Calculated properties

Within r2SCAN, the (21-31) surface of beryllium titanium oxide Be2TiO4 (R-3) is found to have a surface energy of 1.1 J/m².